MACE-MPA-0 (machine-learned potential) run on Co3 Nb1 Ru1 Ta1 (space group R3m, #160), (11-20) in-plane biaxial strain of +2.4% finished: E_strain = 14.49 meV per atom, mean biaxial stress (tension positive) = 6.847 GPa
CHGNet 0.3.0 (machine-learned potential) run on AuAg2 (space group C2/m), -2.25% biaxial strain in the (001) plane finished: E_strain = 4.560 meV per atom, mean biaxial stress (tension positive) = -1.934 GPa
MACE-MPA-0 (machine-learned potential) run on Co2 Pu1 Si2 (space group Fmmm, #69), under uniaxial strain of +1.5% in the [100] direction finished: E_strain = 1.616 meV per atom, σ (uniaxial, tension positive) = 2.263 GPa
r²SCAN+D3(BJ) run on C2H12Ga2N2 (space group P21/c, #14), applied [001]–[010] shear of +0.75% finished: E_strain = 0.064 meV per atom, σ_shear = 0.034 GPa
r²SCAN run on Bi1 Nb1 O4 (space group Cmc21, #36), (001) in-plane biaxial strain of +1% finished: E_strain = 2.178 meV per atom, mean biaxial stress (tension positive) = 2.490 GPa
rigid-ion Morse (force field) run on Ba1 O3 Ti1 (space group Amm2, #38), applied [001]–[010] shear of +1.8% (remark: doubtful) finished: E_strain = 0.628 meV per atom, σ_shear = 0.872 GPa
r²SCAN run on Al1 Cu1 Se4 Sn1 (space group I-4, #82), (001)-plane biaxial strain: +2%, cell clamped out of plane finished: E_strain = 4.899 meV per atom, mean biaxial stress (tension positive) = 1.486 GPa
GGA-PBEsol run on As2 Bi1 Ga4 P1 (space group I-4, #82), (110) in-plane biaxial strain of +1.6% finished: E_strain = 4.957 meV per atom, mean biaxial stress (tension positive) = 2.057 GPa
OFR2 run on Cl6 In1 Pb1 Sc1 (space group P312, #149), under uniaxial strain of +0.5% in the [0001] direction finished: E_strain = 0.459 meV per atom, σ (uniaxial, tension positive) = 0.042 GPa
GGA-PBEsol run on Hf1 O8 Sn3 (space group P-4m2, #115), under uniaxial strain of -0.5% in the [001] direction finished: E_strain = 0.142 meV per atom, σ (uniaxial, tension positive) = -0.655 GPa
r²SCAN+rVV10 run on Sb3 Sc1 Se6 (space group R-3m, #166), (0001) in-plane biaxial strain of -1% finished: E_strain = 1.830 meV per atom, mean biaxial stress (tension positive) = -1.073 GPa
PET-MAD-S 1.6 (machine-learned potential) run on Ag3 Ru4 (space group R-3m, #166), (0001)-plane biaxial strain: +2%, cell clamped out of plane finished: E_strain = 18.18 meV per atom, mean biaxial stress (tension positive) = 9.178 GPa